Calculated properties

crystal  symmetry  theory  result
Ba1 F6 Ni1  R3̄m  r²SCAN+U  electric field gradient (EFG) Vzz at barium nuclei -2.79 ×10²¹ V/m²; (Vxx − Vyy)/Vzz at the Ba site 0.00; absolute value of the nuclear quadrupole coupling constant of barium 15.9 MHz; highest Ba NQR frequency 7.97 MHz; electric field gradient (EFG) Vzz at nickel nuclei 0.61 ×10²¹ V/m²; (Vxx − Vyy)/Vzz at the Ni site 0.00
Rb3 S6 Th2 Tl1  C2/m  r²SCAN+rVV10  electric field gradient (EFG) Vzz at thallium nuclei 12.7 ×10²¹ V/m²; (Vxx − Vyy)/Vzz at the Tl site 0.40; electric field gradient (EFG) Vzz at thorium nuclei 18.4 ×10²¹ V/m²; (Vxx − Vyy)/Vzz at the Th site 0.31; absolute value of the nuclear quadrupole coupling constant of thorium 1387 MHz; highest Th NQR frequency 409 MHz